We ran r2SCAN+rVV10 on Ba₆N₃ClF₂ [P3̄m1, no. 164] and found that its mean electron mass is 0.65 electron masses.
We ran r2SCAN+rVV10 on Ba2CdAsP [Cmc21] and found that its energy above hull is 6 meV/atom, its cohesive energy is 3.60 eV/atom and its density is 5.25 g/cm³.
We ran r2SCAN on C₆H₁₂N₂O₄ [P1̄, no. 2] (at a pressure of 1 GPa) and found that its calculated band gap is 3.4 eV.
We ran r2SCAN on Rh₂IrIn₃ [Cmmm, no. 65] and found that its colour CIELAB (L*) is 74, its colour CIELAB (a*) is 2, its colour CIELAB (b*) is 5 and its colour CIELAB (C*) is 6.
When Rb₂MnF₅ [P4/mmm, no. 123] is calculated with PBEsol, the net moment is 0.5 μB per atom.
When ScRh₄B₄ [P4₂/nmc, no. 137] is calculated with r2SCAN, the states at the Fermi level is 0.48 per eV per atom.
When Pd₂PtGe [Fmmm, no. 69] is calculated with r2SCAN, the electrons per atom (filled shells, Ge 4p) is 2.5 and the band centre from the Fermi level (filled shells, Ge 4p) is -4.89 eV.
We ran r2SCAN on HgB₄O₇ (mercury tetraborate) [Pmn2₁, no. 31] and found that its powder d is 5.47 pm/V, its largest d with pump and harmonic polarised alike is 7.09 pm/V and its Miller ratio is 0.207 pm/V.
We ran r2SCAN on La₆Ir₃P [P2₁/m, no. 11] and found that its mean Bader charge (La) is 1.32 e, its mean Bader charge (Ir) is -2.03 e and its mean Bader charge (P) is -1.80 e.
When Pt₃Ni₅ [P4/mmm, no. 123] is calculated with r2SCAN, the density of states within about 0.2 eV of the Fermi level is 1.234 states/eV per atom, the spin polarisation near the Fermi level is -71.87 % and the largest spin moment on one atom is 0.849 μB.
We ran v2-sregTM on In4AlPSb4 [R3m] and found that its density of states within about 0.2 eV of the Fermi level is 0.034 states/eV per atom.
When RbMgP [P4/nmm, no. 129] is calculated with HSE06, the calculated smallest direct gap is 2.377 eV.